TiMn2Ga5 (I4/mmm) / DFT-r2SCAN / compression modulus: 98 GPa
Hf3S4Te2 (P3m1, trigonal) / HSE06+D3(BJ) / compression modulus: 41 GPa